First-principles data

Within r²SCAN+rVV10, a film of P6₃mc MgTe(112̄0) on Fm3̄m CaO(100) is found to have an interface separation energy of 0.523 J/m², a minimum distance across the interface d_min of 2.05 angstrom and an interface dipole potential of 2.98 eV.

Within r²SCAN+rVV10, a film of Fm3̄m NaF(100) on Pnma Ca₃SiO(001) is found to have an interface separation energy of 0.354 J/m², a minimum distance across the interface d_min of 2.34 angstrom and an interface dipole potential of -1.38 eV.

Within r²SCAN+rVV10, a film of Fm3̄m LaTe(100) on P6₃/mmc InGaO₃(101̄2) (remark: this method failed a lab check: work of separation) is found to have an interface separation energy of 2.39 J/m².

Pnma TiSi(001) on Immm RbO(011) was studied in r²SCAN+rVV10 (remark: this method failed a lab check: work of separation), where its interface separation energy equals 0.81 J/m².

Within r²SCAN+rVV10, a film of P4₂/mnm MgF₂(100) on Fm3̄m BaS(100) is found to have an interface separation energy of 0.611 J/m², a minimum distance across the interface d_min of 2.53 angstrom and an interface dipole potential of 1.87 eV.

Within r²SCAN+rVV10, the RuAl(110)/baddeleyite-type HfO₂(111) interface (remark: this method failed a lab check: a work of adhesion's change between two substrates) is found to have a work of interfacial separation per unit area of 1.54 J/m², an interfacial work of adhesion (bounded above by 2γ of the metal) of 1.54 J/m² and a Young–Dupré contact angle of 115 deg.

a film of Fm3̄m ZrB₁₂(111) on P1̄ CaGe₂O₅(010) was studied in r²SCAN+rVV10 (remark: this method failed a lab check: work of separation), where its interface separation energy equals 1.67 J/m².

a film of Im3̄m Mo(110) on I4̄2d AgAlTe₂(110) was studied in r²SCAN+rVV10 (remark: this method failed a lab check: work of separation), where its interface separation energy equals 1.91 J/m².

Within r²SCAN+rVV10, a film of F4̄3m BN(110) on R3̄m GeSb₂Te₄(0001) is found to have an interface separation energy of 0.36 J/m², a minimum distance across the interface d_min of 3.24 angstrom and an interface dipole potential of 0.28 eV.

Im-3m Na(110) on C2/c Nb2O5(111) was studied in r²SCAN+rVV10 (remark: this method failed a lab check: work of separation), where its interface separation energy equals 1.34 J/m².

a film of I4/mmm BaO₂(001) on Pmc2₁ ScAlN₂(010) [wurtzite (10-10)] was studied in r²SCAN+rVV10, where its interface separation energy equals 1.31 J/m², its minimum distance across the interface d_min equals 1.50 angstrom and its interface dipole potential equals -0.132 eV.

R3m InSe(0001) on Pmc21 ScAlN2(010) [wurtzite (10-10)] was studied in r²SCAN+rVV10, where its interface separation energy equals 0.63 J/m², its minimum distance across the interface d_min equals 3.04 angstrom and its interface dipole potential equals 0.62 eV.

a film of Im3̄m Li(100) on Pnma Cr₃C(011) was studied in r²SCAN+rVV10, where its interface separation energy equals 2.57 J/m², its minimum distance across the interface d_min equals 2.03 angstrom and its contact potential equals -1.70 eV.

a film of I4₁/amd MoB(001) on P4₂/mnm MgF₂(100) was studied in r²SCAN+rVV10 (remark: this method failed a lab check: work of separation), where its interface separation energy equals 0.77 J/m².

Within r²SCAN+rVV10, a film of Fm3̄m PtSn₂(111) on Cmce Bi₂TeO₆(010) (remark: this method failed a lab check: work of separation) is found to have an interface separation energy of 1.18 J/m².

a film of Pm3̄m ZrRh₃(110) on Pm3̄m FeCo(110) was studied in r²SCAN+rVV10, where its interface separation energy equals 4.69 J/m², its minimum distance across the interface d_min equals 2.44 angstrom and its contact potential equals -0.53 eV.

Within r²SCAN+rVV10, a film of Pmmn TaNi₃(100) on P6₃/mmc BN(0001), lattice match 2 (remark: this method failed a lab check: work of separation) is found to have an interface separation energy of 0.673 J/m².

Within r²SCAN+rVV10, P6/mmm LaGa2(10-11) on Fm-3m Th(110) is found to have an interface separation energy of 1.74 J/m², a minimum distance across the interface d_min of 2.98 angstrom and a contact potential of 0.512 eV.

Within r²SCAN+rVV10, Ccce AuSn4(001) on I41/amd ZrSiO4(100) (remark: this method failed a lab check: work of separation) is found to have an interface separation energy of 0.511 J/m².

Within r²SCAN+rVV10, a film of P6₃/mmc Ru(101̄1) on C2/c CaAl₄O₇(110), lattice match 2 (remark: this method failed a lab check: work of separation) is found to have an interface separation energy of 1.80 J/m².

Within r²SCAN+rVV10, Sr(001) on C(110) (diamond structure) (remark: this method failed its lab check) is found to have a work of interfacial separation per unit area of 2.37 J/m², an interfacial work of adhesion (bounded above by 2γ of the metal) of 0.84 J/m² and a Young–Dupré contact angle of 0 deg.

Within r²SCAN+rVV10, I-42d CaGeN2(001) on Fm-3m BaO(100) is found to have an interface separation energy of 1.68 J/m², a minimum distance across the interface d_min of 1.90 angstrom and an interface dipole potential of 2.22 eV.

P-6m2 TaN(10-10) on Fm-3m Cu(100), fit 2 was studied in r²SCAN+rVV10, where its interface separation energy equals 1.98 J/m², its minimum distance across the interface d_min equals 2.02 angstrom and its contact potential equals 0.990 eV.

Pd(111) on BeAl2O4(101) (olivine structure) was studied in r²SCAN+rVV10 (remark: this method failed a lab check: a work of adhesion's change between two substrates), where its work of interfacial separation per unit area equals 1.17 J/m², its interfacial work of adhesion (bounded above by 2γ of the metal) equals 1.17 J/m² and its Young–Dupré contact angle equals 112 deg.

a film of Fd3̄m YIr₂(111) on Pm3̄m Cu₃Au(111) was studied in r²SCAN+rVV10, where its interface separation energy equals 3.35 J/m², its minimum distance across the interface d_min equals 2.54 angstrom and its contact potential equals -1.47 eV.

Within r²SCAN+rVV10, a film of P4₂/mnm MnF₂(100) on F4̄3m GaAs(110) is found to have an interface separation energy of 0.286 J/m², a minimum distance across the interface d_min of 3.01 angstrom and an interface dipole potential of 0.535 eV.

Within r²SCAN+rVV10, a film of P6₃/mcm Zr₅Al₃C(101̄0) on P2₁/m TaSe₃(001) is found to have an interface separation energy of 1.80 J/m², a minimum distance across the interface d_min of 2.34 angstrom and a contact potential of -0.96 eV.

a film of Fm3̄m Na₂S(111) on F4̄3m InP(110) was studied in r²SCAN+rVV10, where its interface separation energy equals 0.394 J/m², its minimum distance across the interface d_min equals 2.67 angstrom and its interface dipole potential equals -2.00 eV.

Within r²SCAN+rVV10, a film of Fm3̄m NaI(100) on I4₁/a SrAu₂O₄(112) is found to have an interface separation energy of 0.647 J/m², a minimum distance across the interface d_min of 1.97 angstrom and an interface dipole potential of -1.27 eV.

Within r²SCAN+rVV10, R-3m RbLuSe2(0001) on I-42d AgInS2(101) is found to have an interface separation energy of 0.389 J/m², a minimum distance across the interface d_min of 3.36 angstrom and an interface dipole potential of -3.58 eV.

Within r²SCAN+rVV10, Cmc21 Bi2GeO5(100) on Pm-3m TlCl(100) is found to have an interface separation energy of 0.300 J/m², a minimum distance across the interface d_min of 2.74 angstrom and an interface dipole potential of 0.514 eV.

Within r²SCAN+rVV10, a film of R3̄c GaF₃(011̄2) on Pnma Ca₂Ge(001) is found to have an interface separation energy of 1.70 J/m², a minimum distance across the interface d_min of 2.17 angstrom and an interface dipole potential of 3.30 eV.